- Zr5ScSn2 (I4/mmm): DFT-PBEsol unit-cell volume (16 atoms) 343.5 Å³